formula	space group	theory	result
Mg4Pt2In3	C2/m	r2SCAN meta-GGA	plasma frequency 4.94 eV; rms Fermi velocity 8.51 ×10⁵ m/s; resistivity times mean free path 18.3 ×10⁻¹⁶ Ω m²; lowest plasma frequency 3.99 eV; highest plasma frequency 5.63 eV; resistivity times mean free path along best axis 14.8 ×10⁻¹⁶ Ω m²
TaRu4Ga3	I4/mmm	r2SCAN meta-GGA	plasma frequency 4.72 eV; rms Fermi velocity 5.19 ×10⁵ m/s; resistivity times mean free path 12.2 ×10⁻¹⁶ Ω m²; lowest plasma frequency 4.28 eV; highest plasma frequency 4.93 eV; resistivity times mean free path along best axis 11.8 ×10⁻¹⁶ Ω m²
AgZn2	Cm	r2SCAN meta-GGA	plasma frequency 8.19 eV; rms Fermi velocity 12.8 ×10⁵ m/s; resistivity times mean free path 9.77 ×10⁻¹⁶ Ω m²; lowest plasma frequency 7.71 eV; highest plasma frequency 8.51 eV; resistivity times mean free path along best axis 9.03 ×10⁻¹⁶ Ω m²
ScAg6Si2	P4/mmm	r2SCAN meta-GGA	plasma frequency 5.04 eV; rms Fermi velocity 7.03 ×10⁵ m/s; resistivity times mean free path 14.4 ×10⁻¹⁶ Ω m²; lowest plasma frequency 4.86 eV; highest plasma frequency 5.38 eV; resistivity times mean free path along best axis 13.4 ×10⁻¹⁶ Ω m²
Sr3YSe4	Cmmm	r2SCAN+rVV10	plasma frequency 3.24 eV; rms Fermi velocity 6.67 ×10⁵ m/s; resistivity times mean free path 31.6 ×10⁻¹⁶ Ω m²; lowest plasma frequency 3.04 eV; highest plasma frequency 3.45 eV; resistivity times mean free path along best axis 28.7 ×10⁻¹⁶ Ω m²
ZrTiCu	I4mm	r2SCAN meta-GGA	plasma frequency 3.37 eV; rms Fermi velocity 3.93 ×10⁵ m/s; resistivity times mean free path 17.7 ×10⁻¹⁶ Ω m²; lowest plasma frequency 2.78 eV; highest plasma frequency 3.63 eV; resistivity times mean free path along best axis 15.2 ×10⁻¹⁶ Ω m²
V2Cu3Sb4	P63/mmc	r2SCAN meta-GGA	plasma frequency 2.39 eV; rms Fermi velocity 3.85 ×10⁵ m/s; resistivity times mean free path 38.2 ×10⁻¹⁶ Ω m²; lowest plasma frequency 2.36 eV; highest plasma frequency 2.45 eV; resistivity times mean free path along best axis 32.1 ×10⁻¹⁶ Ω m²
Sc2TiCo2	C2/c	r2SCAN meta-GGA	plasma frequency 2.32 eV; rms Fermi velocity 1.95 ×10⁵ m/s; resistivity times mean free path 19.0 ×10⁻¹⁶ Ω m²; lowest plasma frequency 2.02 eV; highest plasma frequency 2.75 eV; resistivity times mean free path along best axis 14.8 ×10⁻¹⁶ Ω m²
Sc3Ti	Pmm2	r2SCAN meta-GGA	plasma frequency 1.09 eV; rms Fermi velocity 1.03 ×10⁵ m/s; resistivity times mean free path 46.3 ×10⁻¹⁶ Ω m²; lowest plasma frequency 0.80 eV; highest plasma frequency 1.46 eV; resistivity times mean free path along best axis 27.2 ×10⁻¹⁶ Ω m²
Hf2WMn3	R-3m	r2SCAN meta-GGA	plasma frequency 3.64 eV; rms Fermi velocity 4.37 ×10⁵ m/s; resistivity times mean free path 17.0 ×10⁻¹⁶ Ω m²; lowest plasma frequency 3.25 eV; highest plasma frequency 4.31 eV; resistivity times mean free path along best axis 12.4 ×10⁻¹⁶ Ω m²
ZnAm6Si2S14	P3	r2SCAN meta-GGA	plasma frequency 0.39 eV; rms Fermi velocity 0.60 ×10⁵ m/s; resistivity times mean free path 239 ×10⁻¹⁶ Ω m²; lowest plasma frequency 0.20 eV; highest plasma frequency 0.61 eV; resistivity times mean free path along best axis 112 ×10⁻¹⁶ Ω m²
La6AgSn	I4/mmm	r2SCAN meta-GGA	plasma frequency 2.50 eV; rms Fermi velocity 3.34 ×10⁵ m/s; resistivity times mean free path 28.0 ×10⁻¹⁶ Ω m²; lowest plasma frequency 2.29 eV; highest plasma frequency 2.60 eV; resistivity times mean free path along best axis 25.5 ×10⁻¹⁶ Ω m²
Nb2NiRh	P4/mmm	r2SCAN meta-GGA	plasma frequency 6.40 eV; rms Fermi velocity 5.03 ×10⁵ m/s; resistivity times mean free path 6.83 ×10⁻¹⁶ Ω m²; lowest plasma frequency 6.24 eV; highest plasma frequency 6.72 eV; resistivity times mean free path along best axis 6.33 ×10⁻¹⁶ Ω m²
Ti3Ni7As4	C2/m	r2SCAN meta-GGA	plasma frequency 2.03 eV; rms Fermi velocity 1.86 ×10⁵ m/s; resistivity times mean free path 24.0 ×10⁻¹⁶ Ω m²; lowest plasma frequency 1.80 eV; highest plasma frequency 2.27 eV; resistivity times mean free path along best axis 19.8 ×10⁻¹⁶ Ω m²
Ti2CuN	Cmcm	r2SCAN meta-GGA	plasma frequency 3.25 eV; rms Fermi velocity 3.36 ×10⁵ m/s; resistivity times mean free path 16.4 ×10⁻¹⁶ Ω m²; lowest plasma frequency 2.57 eV; highest plasma frequency 3.63 eV; resistivity times mean free path along best axis 13.3 ×10⁻¹⁶ Ω m²
Ca5Pd4Zn	P4/mmm	r2SCAN meta-GGA	plasma frequency 4.50 eV; rms Fermi velocity 8.30 ×10⁵ m/s; resistivity times mean free path 21.7 ×10⁻¹⁶ Ω m²; lowest plasma frequency 3.92 eV; highest plasma frequency 4.77 eV; resistivity times mean free path along best axis 19.2 ×10⁻¹⁶ Ω m²
La5Zn2Ga	I4/mcm	r2SCAN meta-GGA	plasma frequency 1.91 eV; rms Fermi velocity 2.23 ×10⁵ m/s; resistivity times mean free path 33.2 ×10⁻¹⁶ Ω m²; lowest plasma frequency 1.48 eV; highest plasma frequency 2.09 eV; resistivity times mean free path along best axis 28.1 ×10⁻¹⁶ Ω m²
Y4Se2S	R-3m	r2SCAN+rVV10	plasma frequency 3.08 eV; rms Fermi velocity 4.02 ×10⁵ m/s; resistivity times mean free path 22.5 ×10⁻¹⁶ Ω m²; lowest plasma frequency 2.68 eV; highest plasma frequency 3.25 eV; resistivity times mean free path along best axis 20.8 ×10⁻¹⁶ Ω m²
Ti4Rh3Pt2	C2/m	r2SCAN meta-GGA	plasma frequency 2.89 eV; rms Fermi velocity 2.93 ×10⁵ m/s; resistivity times mean free path 19.4 ×10⁻¹⁶ Ω m²; lowest plasma frequency 2.17 eV; highest plasma frequency 3.66 eV; resistivity times mean free path along best axis 12.6 ×10⁻¹⁶ Ω m²
MgPdCuZn	F-43m	r2SCAN meta-GGA	plasma frequency 8.67 eV; rms Fermi velocity 11.6 ×10⁵ m/s; resistivity times mean free path 7.64 ×10⁻¹⁶ Ω m²
YSc2N	R-3m	r2SCAN meta-GGA	plasma frequency 2.20 eV; rms Fermi velocity 2.13 ×10⁵ m/s; resistivity times mean free path 23.4 ×10⁻¹⁶ Ω m²; lowest plasma frequency 1.37 eV; highest plasma frequency 2.52 eV; resistivity times mean free path along best axis 18.7 ×10⁻¹⁶ Ω m²
Sn4AsTe3	P4/mmm	r2SCAN+rVV10	plasma frequency 3.95 eV; rms Fermi velocity 6.69 ×10⁵ m/s; resistivity times mean free path 22.9 ×10⁻¹⁶ Ω m²; lowest plasma frequency 2.65 eV; highest plasma frequency 4.46 eV; resistivity times mean free path along best axis 18.1 ×10⁻¹⁶ Ω m²
Ba2Sr6Ir	Fm-3m	r2SCAN meta-GGA	plasma frequency 2.13 eV; rms Fermi velocity 3.47 ×10⁵ m/s; resistivity times mean free path 39.7 ×10⁻¹⁶ Ω m²; spin polarisation of current -17 %
Ca2MgScS4	P2/m	r2SCAN meta-GGA	plasma frequency 3.21 eV; rms Fermi velocity 5.24 ×10⁵ m/s; resistivity times mean free path 25.7 ×10⁻¹⁶ Ω m²; lowest plasma frequency 2.90 eV; highest plasma frequency 3.61 eV; resistivity times mean free path along best axis 21.7 ×10⁻¹⁶ Ω m²